CuNi3O4 (I4/mmm) / r2SCAN meta-GGA / max. atomic moment 1.57 Bohr magnetons / magnetic polarization J 0.00 T / magnitude of the spin polarisation P at the Fermi energy 0.0 % / ferromagnetic stabilization energy relative to the lowest competing magnetic order -122.6 meV per magnetic atom
BaAlGeBi (#139) / GGA-PBE / net magnetic moment μ 0.0 μB/atom